Simulation summary

La4ZnAl2 [R-3m] | r2SCAN | CIE 1976 lightness: 79 | CIE 1976 a* coordinate: 4 | colour coordinate b*: -5 | chroma in the CIE L*a*b* colour space: 6
Co2NiAl3 [P4/mmm] | r2SCAN | CIE 1976 lightness: 72 | CIE 1976 a* coordinate: 1 | colour coordinate b*: 5 | chroma in the CIE L*a*b* colour space: 5
Fe15Ir [Pm-3m] | r2SCAN | CIE 1976 lightness: 78 | CIE 1976 a* coordinate: 0.00 | colour coordinate b*: 4 | chroma in the CIE L*a*b* colour space: 4
Sr4Pd5ZnP6 [Immm] | r2SCAN | CIE 1976 lightness: 68 | CIE 1976 a* coordinate: 2 | colour coordinate b*: 0.00 | chroma in the CIE L*a*b* colour space: 2